Computed values

Calculations on Ru2SeS3 (P21) with r2SCAN (remark: signs depend on the cell's orientation) yield a piezoelectric stress constant (e34) of 0.03 C m⁻² and a piezoelectric stress constant (e36) of 0.02 C m⁻².
Calculations on C34H28CoN4O10 (#2) with r²SCAN+rVV10 yield a nearest-neighbour Co–O distance of 2.06 Å.
With HSE06, we obtain for CuAl2Se3S (#1) a calculated smallest valence-to-conduction band separation at the same k-point of 0.81 eV.
Calculations on SrNi4O8 (#166) with GW (G0W0@r²SCAN) yield a VBM quasiparticle weight Z of 0.55 and a quasiparticle renormalization factor Z at the CBM of 0.66.
Calculations on the AlSb0.9375As0.0625/In0.875Ga0.125As0.875P0.125 interface grown on InAs(110) with HSE06+SOC yield a conduction band offset (In0.875Ga0.125As0.875P0.125 relative to AlSb0.9375As0.0625) of -1.353 eV, a valence band offset (AlSb0.9375As0.0625 relative to In0.875Ga0.125As0.875P0.125) of 0.228 eV, a calculated bandgap of AlSb0.9375As0.0625 of 1.426 eV and a calculated bandgap of In0.875Ga0.125As0.875P0.125 of 0.301 eV.
Calculations on an O_P center in o-silicon diphosphide (#55) (4g site at (0.17, 0.3, 0), under growth conditions most favorable to the defect) with r²SCAN+rVV10 with HSE06 band edges yield a formation energy with the Fermi level at midgap of 2.46 eV.
Calculations on RhIn3 (#136) with r2SCAN yield a superconducting Tc for a Coulomb pseudopotential of 0.10 of 0.40 K and a superconducting Tc for a Coulomb pseudopotential of 0.16 of 0.00 K.
Calculations on C16H10FNOS (#2) with r²SCAN+rVV10 yield a nearest-neighbour C–H distance of 1.08 Å, a nearest-neighbour C–N distance of 1.16 Å, a nearest-neighbour C–O distance of 1.24 Å, a nearest-neighbour C–F distance of 1.35 Å, a dNN(C–C) of 1.36 Å and a nearest-neighbour C–S distance of 1.71 Å.
With r2SCAN, we obtain for TbAsSe (#62) (absolute temperature 600 K) (remark: metallic, and in good metals electrons carry most of the heat; the lattice part leaves out scattering by electrons, so may be too high) an a-axis phonon thermal conductivity κph of 1.5 W/(m K), a lattice thermal conductivity along the b axis of 3.7 W/(m K) and a c-axis lattice thermal conductivity of 3.2 W/(m K).
With r2SCAN, we obtain for ScRh2Bi (#225) a lightness (L*) of 73, a CIELAB a* of 0.00, a b* of -5 and a C* (CIELAB color) of 5.
With r2SCAN, we obtain for In10GaSn4 (#87) an interband ε2 at 3 eV of 11 and an interband ε2 at 5 eV of 2.1.
With HSE06, we obtain for an AgPdRhO4(001) slab (#74) (top layer 2 O, then 2 Rh, from the bulk band edges) a surface ionization energy of 6.04 eV.
Calculations on Ba4TiRu3O12 (#166) with r2SCAN yield a highest spin magnetic moment among all atomic sites of 1.138 Bohr magnetons.
Calculations on chalcopyrite magnesium germanium phosphide (+3% equibiaxial strain in (001)) with WC yield a calculated energy band gap of 1.08 eV. Experiment gives unstrained MgGeP2 (sphalerite, F-43m) a band gap of 2.0 eV.
Calculations on ordered Sn0.5Ge0.5Se (#26) with r²SCAN+rVV10 yield an exfoliation energy of 32.5 meV/Å^2, an energy of exfoliation of 147 meV per atom and an electrostatic potential step across the monolayer of 0.39 eV.
Calculations on V5Cr (#65) with r2SCAN yield a D_calc of 6.51 g/cc.
With r²SCAN+D3(BJ), we obtain for C7H6Cl4N2O2 (#9) an orientationally averaged effective hole mass (harmonic average) of 5.506 m₀.
With r²SCAN+SOC, we obtain for conduction electrons in Li3VO4·6H2O (#146) (remark: The electrons are so heavy that they may hop rather than move in bands, which the calculation assumes) a Seebeck coefficient (1e+18 cm⁻³ doping, 600 K) of -825 uV/K, a Seebeck coefficient (1e+19 cm⁻³ doping, 600 K) of -626 uV/K, a Seebeck coefficient (1e+20 cm⁻³ doping, 600 K) of -427 uV/K and a Seebeck coefficient (1e+21 cm⁻³ doping, 600 K) of -225 uV/K.
Calculations on La2CoIrO6 (P21/c) with r²SCAN+U yield an average electron effective mass of 2.40 m₀.
With r²SCAN+rVV10, we obtain for Ge5SbTe7 (#8) a Ge 4s PDOS at EF (states/eV/Ge atom) of 0.21, a Ge 4p PDOS at EF (states/eV/Ge atom) of 0.10, a Sb 5s PDOS at EF (states/eV/Sb atom) of 0.032, a Sb 5p PDOS at EF (states/eV/Sb atom) of 0.13, a Te 5s PDOS at EF (states/eV/Te atom) of 0.011 and a Te 5p PDOS at EF (states/eV/Te atom) of 0.50.
With r²SCAN with HSE06 band edges, we obtain for a C_O center in clinocervantite (diantimony tetroxide) (8f (0.19, 0.45, 0.68), growth conditions giving the lowest defect formation energy) an energy of formation for net charge +2 with the electron chemical potential at the VBM of 2.18 eV, an energy of formation for net charge +1 with the electron chemical potential at the VBM of 4.34 eV, an energy of formation for net charge 0 with the electron chemical potential at the VBM of 5.30 eV and an energy of formation for net charge -1 with the electron chemical potential at the VBM of 6.99 eV.
With HSE06+SOC, we obtain for Li4Ba3Sb4 (#71) an undoped electrical conductivity over relaxation time along the a axis at 300 K of 1.5 ×10¹⁸ per Ω m s, an undoped electrical conductivity over relaxation time along the a axis at 600 K of 4.5 ×10¹⁸ per Ω m s, an undoped electrical conductivity over relaxation time along the a axis at 900 K of 8.1 ×10¹⁸ per Ω m s, an intrinsic b-axis conductivity per unit relaxation time (σb/τ) at T = 300 K of 3.6 ×10¹⁸ per Ω m s, an intrinsic b-axis conductivity per unit relaxation time (σb/τ) at T = 600 K of 11 ×10¹⁸ per Ω m s and an intrinsic b-axis conductivity per unit relaxation time (σb/τ) at T = 900 K of 18 ×10¹⁸ per Ω m s.
Calculations on Y3Al5S12 (#230) with r2SCAN yield a m*_DOS (electrons) of 0.64 m₀, an effective density of states at the conduction band edge at 300 K of 1.3e+19 cm⁻³, an energy separation to the next conduction band of 0.19 eV, a valence-band hole effective mass of 2.3 m₀, a DOS effective mass m*_DOS (holes) of 6.2 m₀ and a Nv at 300 K of 3.9e+20 cm⁻³.
With r2SCAN, we obtain for SrNi3As2 (C2/m) a 3d-projected electron count per Ni site in the occupied bands of 8.9, a nickel 3d band centre (filled states only, Fermi level at zero) of -1.98 eV, a 4s-projected electron count per As site in the occupied bands of 1.7, an arsenic 4s band centre (filled states only, Fermi level at zero) of -11.94 eV, a 4p-projected electron count per As site in the occupied bands of 4.1 and an arsenic 4p band centre (filled states only, Fermi level at zero) of -4.17 eV.